Computed values

MACE-MPA-0+D3(BJ) (machine-learned potential) predicts that SnGeSiO6 (P312) has a volume of the unit cell of 88.04 Å³ and a number of atoms in the cell of 9. r2SCAN predicts that BiHfTaO6 (P-31c) has a volume of the unit cell (Z = 2) of 247.1 Å³.